Calculated properties

At the HISS level, tetragonal AgAsCu2Te4 (I-42m, No. 121) (remark: doubtful) shows a theoretical lowest direct bandgap of 0.708 eV.